Calculated properties

At the r²SCAN level, BaBe13 (P-3) shows a volume of the unit cell (56 atoms) of 626.6 Å³ and a volume per atom of 11.19 Å³.
At the r²SCAN level, PtSr2As2 (C2/m) shows a unit-cell volume (20 atoms) of 517.2 Å³.